r2SCAN + SOC predicts that KTlCdF6 (P312) has a valence spin splitting of 20 meV and a conduction spin splitting of 0.00 meV.
r2SCAN + SOC predicts that ZnBa2Te2F2 (No. 115) has a valence spin splitting of 2 meV, a valence spin splitting coefficient α of 0.13 eV Å, a conduction spin splitting of 4 meV and a conduction spin splitting coefficient α of 0.26 eV Å.
r2SCAN + SOC predicts that LaSeCl (No. 62) has a valence spin splitting of 0.00 meV, a valence spin splitting coefficient α of 0.00 eV Å, a conduction spin splitting of 0.00 meV and a conduction spin splitting coefficient α of 0.00 eV Å.
r2SCAN + SOC predicts that the thallium tantalum selenide TlTaSe3 (No. 62) has a valence spin splitting of 0.00 meV, a valence spin splitting coefficient α of 0.00 eV Å, a conduction spin splitting of 0.00 meV and a conduction spin splitting coefficient α of 0.00 eV Å.
r2SCAN + SOC predicts that C2H10Cl2N2Pt (No. 128) has a valence spin splitting of 0.00 meV, a valence spin splitting coefficient α of 0.00 eV Å, a conduction spin splitting of 0.00 meV and a conduction spin splitting coefficient α of 0.00 eV Å.
r2SCAN + SOC gives the rubidium lithium aluminum hydride Rb2LiAlH6 (No. 164) a valence spin splitting of 0.00 meV, a valence spin splitting coefficient α of 0.00 eV Å, a conduction spin splitting of 0.00 meV and a conduction spin splitting coefficient α of 0.00 eV Å.
r2SCAN + SOC gives NbNaO3 (phase Q) a valence spin splitting of 5 meV, a valence spin splitting coefficient α of 0.06 eV Å and a conduction spin splitting of 0.00 meV.
r2SCAN + SOC predicts that C21H15NS (P-1) has a valence spin splitting of 0.00 meV, a valence spin splitting coefficient α of 0.00 eV Å, a conduction spin splitting of 0.00 meV and a conduction spin splitting coefficient α of 0.00 eV Å.
r2SCAN + SOC gives the francium potassium lanthanum fluoride Fr2KLaF6 (No. 225) a valence spin splitting of 0.00 meV, a valence spin splitting coefficient α of 0.00 eV Å, a conduction spin splitting of 0.00 meV and a conduction spin splitting coefficient α of 0.00 eV Å.
r2SCAN + SOC predicts that YSbO4 (No. 14) has a valence spin splitting of 0.00 meV, a valence spin splitting coefficient α of 0.00 eV Å, a conduction spin splitting of 0.00 meV and a conduction spin splitting coefficient α of 0.00 eV Å.
r2SCAN + SOC predicts that Zn2GeF6 (No. 162) has a valence spin splitting of 0.00 meV, a valence spin splitting coefficient α of 0.00 eV Å, a conduction spin splitting of 0.00 meV and a conduction spin splitting coefficient α of 0.00 eV Å.
r2SCAN + SOC predicts that C11H12Cl2N2OS2 (P-1) has a valence spin splitting of 0.00 meV, a valence spin splitting coefficient α of 0.00 eV Å, a conduction spin splitting of 0.00 meV and a conduction spin splitting coefficient α of 0.00 eV Å.
r2SCAN + SOC gives Li2SiSe3 (No. 36) a valence spin splitting of 0.00 meV and a conduction spin splitting of 13 meV.
r2SCAN + SOC gives Cs3CdBr5 (I4/mcm) a valence spin splitting of 0.00 meV, a valence spin splitting coefficient α of 0.00 eV Å, a conduction spin splitting of 0.00 meV and a conduction spin splitting coefficient α of 0.00 eV Å.
r2SCAN + SOC gives the copper scandium indium sulfide CuSc2InS4 (No. 63) a valence spin splitting of 0.00 meV, a valence spin splitting coefficient α of 0.00 eV Å, a conduction spin splitting of 0.00 meV and a conduction spin splitting coefficient α of 0.00 eV Å.
r2SCAN + SOC predicts that the sodium copper telluride NaCu3Te2 (No. 166) has a valence spin splitting of 0.00 meV, a valence spin splitting coefficient α of 0.00 eV Å, a conduction spin splitting of 0.00 meV and a conduction spin splitting coefficient α of 0.00 eV Å.
r2SCAN + SOC predicts that GaAgGe2Se6 (No. 9) has a valence spin splitting of 20 meV, a conduction spin splitting of 2 meV and a conduction spin splitting coefficient α of 0.10 eV Å.
r2SCAN + SOC predicts that the thallium platinum uranium oxide Tl2PtU3O12 (No. 166) has a valence spin splitting of 0.00 meV, a valence spin splitting coefficient α of 0.00 eV Å, a conduction spin splitting of 0.00 meV and a conduction spin splitting coefficient α of 0.00 eV Å.
r2SCAN + SOC predicts that Ba2HfSe4 (P21/m) has a valence spin splitting of 0.00 meV, a valence spin splitting coefficient α of 0.00 eV Å, a conduction spin splitting of 0.00 meV and a conduction spin splitting coefficient α of 0.00 eV Å.
r2SCAN + SOC gives C15H11N3O6 (No. 2) a valence spin splitting of 0.00 meV, a valence spin splitting coefficient α of 0.00 eV Å, a conduction spin splitting of 0.00 meV and a conduction spin splitting coefficient α of 0.00 eV Å.
r2SCAN + SOC predicts that the potassium thallium indium chloride KTl3In2Cl6 (No. 12) has a valence spin splitting of 0.00 meV, a valence spin splitting coefficient α of 0.00 eV Å, a conduction spin splitting of 0.00 meV and a conduction spin splitting coefficient α of 0.00 eV Å.
r2SCAN + SOC predicts that cubic Lu2Ge2O7 has a valence spin splitting of 0.00 meV, a valence spin splitting coefficient α of 0.00 eV Å, a conduction spin splitting of 0.00 meV and a conduction spin splitting coefficient α of 0.00 eV Å.
r2SCAN + SOC gives C16H22O2 (P-1) a valence spin splitting of 0.00 meV, a valence spin splitting coefficient α of 0.00 eV Å, a conduction spin splitting of 0.00 meV and a conduction spin splitting coefficient α of 0.00 eV Å.
r2SCAN + SOC gives the lanthanum copper selenide LaCu3Se3 (No. 148) a valence spin splitting of 0.00 meV, a valence spin splitting coefficient α of 0.00 eV Å, a conduction spin splitting of 0.00 meV and a conduction spin splitting coefficient α of 0.00 eV Å.
r2SCAN + SOC predicts that Ca3BN3 (No. 123) has a valence spin splitting of 0.00 meV, a valence spin splitting coefficient α of 0.00 eV Å, a conduction spin splitting of 0.00 meV and a conduction spin splitting coefficient α of 0.00 eV Å.
r2SCAN + SOC predicts that spinel In2HgS4 has a valence spin splitting of 0.00 meV, a valence spin splitting coefficient α of 0.00 eV Å, a conduction spin splitting of 0.00 meV and a conduction spin splitting coefficient α of 0.00 eV Å.
r2SCAN + SOC predicts that the rubidium lithium iridium chloride Rb2LiIrCl6 (No. 164) has a valence spin splitting of 0.00 meV, a valence spin splitting coefficient α of 0.00 eV Å, a conduction spin splitting of 0.00 meV and a conduction spin splitting coefficient α of 0.00 eV Å.
r2SCAN + SOC predicts that Lu4N2S3 (No. 12) has a valence spin splitting of 0.00 meV, a valence spin splitting coefficient α of 0.00 eV Å, a conduction spin splitting of 0.00 meV and a conduction spin splitting coefficient α of 0.00 eV Å.
r2SCAN + SOC gives SrB2S4 (Cccm) a valence spin splitting of 0.00 meV, a valence spin splitting coefficient α of 0.00 eV Å, a conduction spin splitting of 0.00 meV and a conduction spin splitting coefficient α of 0.00 eV Å.
r2SCAN + SOC gives K3YAc2S6 (C2/m) a valence spin splitting of 0.00 meV, a valence spin splitting coefficient α of 0.00 eV Å, a conduction spin splitting of 0.00 meV and a conduction spin splitting coefficient α of 0.00 eV Å.
r2SCAN + SOC predicts that the potassium gold chloride KAuCl2 (No. 166) has a valence spin splitting of 0.00 meV, a valence spin splitting coefficient α of 0.00 eV Å, a conduction spin splitting of 0.00 meV and a conduction spin splitting coefficient α of 0.00 eV Å.
r2SCAN + SOC predicts that K2PtO3 (P63/mcm) has a valence spin splitting of 0.00 meV, a valence spin splitting coefficient α of 0.00 eV Å, a conduction spin splitting of 0.00 meV and a conduction spin splitting coefficient α of 0.00 eV Å.